Calculated properties

- YLuVAsO8 (I-4m2, #119): mBEEF unit-cell volume (24 atoms) 313.4 Å³, volume per atom 13.06 Å³
- Sc2UO5F2 (P4/mmm, #123): r2SCAN unit cell volume 158.5 Å³, number of formula units Z 1, volume per atom 15.85 Å³
- V4PdSi5 (P4/mmm, #123): r2SCAN+SOC unit cell volume 130.4 Å³, number of formula units Z 1
- L12 VRh3: MS1 unit cell volume (Z = 1) 53.46 Å³, volume per atom 13.37 Å³